When the Ba$_{0.5}$Sr$_{0.5}$Zr$_{0.25}$Hf$_{0.75}$O$_{3}$/SrHfO$_{3}$ heterojunction, strained to Ba$_{0.5}$Sr$_{0.5}$Zr$_{0.25}$Hf$_{0.75}$O$_{3}$ (001) is calculated with a dielectric-dependent hybrid with spin–orbit coupling (remark: this method failed a lab check: barrier for electrons), the electron barrier from the first layer into the second is 0.453 eV.

When the GaAs$_{1-x}$Sb$_{x}$ (x = 0.1875)/In$_{x}$Ga$_{1-x}$As (x = 0.25) heterojunction, strained to InP (001) is calculated with HSE06 with spin–orbit coupling, the electron barrier from the first layer into the second is -0.161 eV, the hole barrier from the first layer into the second is 0.180 eV, the theoretical first layer's gap is 0.590 eV and the theoretical second layer's gap is 0.609 eV.

When Al0.9375Ga0.0625P/GaAs0.0625P0.9375 on GaAs0.0625P0.9375(001) is calculated with HSE06 with spin–orbit coupling, the electron barrier from the first layer into the second is 0.567 eV, the hole barrier from the first layer into the second is -0.613 eV, the theoretical first layer's gap is 2.227 eV and the theoretical second layer's gap is 2.181 eV.

When the Na$_{x}$Ag$_{1-x}$NbO$_{3}$ (x = 0.5)/YGa$_{x}$Lu$_{1-x}$O$_{3}$ (x = 0.75) heterojunction, strained to NdGaO$_{3}$ (001) is calculated with a dielectric-dependent hybrid with spin–orbit coupling (remark: this method failed a lab check: barrier for electrons), the electron barrier from the first layer into the second is 3.037 eV.

We ran HSE06 with spin–orbit coupling on the GaAs/In$_{x}$Ga$_{1-x}$P (x = 0.5625) heterojunction, strained to GaAs (001) and found that its electron barrier from the first layer into the second is 0.102 eV, its hole barrier from the first layer into the second is 0.429 eV, its theoretical first layer's gap is 1.304 eV and its theoretical second layer's gap is 1.835 eV.

We ran HSE06 with spin–orbit coupling on the In$_{x}$Ga$_{1-x}$P (x = 0.4375)/AlAs heterojunction, strained to GaAs (001) and found that its electron barrier from the first layer into the second is -0.0773 eV, its hole barrier from the first layer into the second is 0.0938 eV, its theoretical first layer's gap is 1.95 eV and its theoretical second layer's gap is 1.97 eV.

When the AlAs$_{1-x}$P$_{x}$ (x = 0.375)/Al$_{x}$Ga$_{1-x}$As (x = 0.75) heterojunction, strained to GaAs (001) is calculated with HSE06 with spin–orbit coupling, the electron barrier from the first layer into the second is 0.304 eV, the hole barrier from the first layer into the second is -0.278 eV, the theoretical first layer's gap is 1.935 eV and the theoretical second layer's gap is 1.961 eV.

When AlAs/In0.125Ga0.875As0.5P0.5 on GaAs(001) is calculated with HSE06 with spin–orbit coupling, the electron barrier from the first layer into the second is 0.043 eV, the hole barrier from the first layer into the second is -0.406 eV, the theoretical first layer's gap is 1.971 eV and the theoretical second layer's gap is 1.608 eV.